{"compound": "ordered Sn0.5Ge0.5C7", "space_group": "Imm2", "method": "GFN1-xTB (tight binding)", "volume of the unit cell [Å³]": 238.6, "number of atoms in the cell": 32}
{"compound": "Sc2CuSi2", "space_group": "P4/mbm", "method": "PET-OMAD-S (machine-learned potential)", "volume of the unit cell (10 atoms) [Å³]": 160.9}
{"compound": "LiFePO4", "space_group": "Pnma", "method": "MS2", "volume of the unit cell (28 atoms) [Å³]": 287.8}
{"compound": "KNi2O4", "space_group": "P21/m", "method": "r2SCAN+rVV10", "volume of the unit cell (14 atoms) [Å³]": 171.6}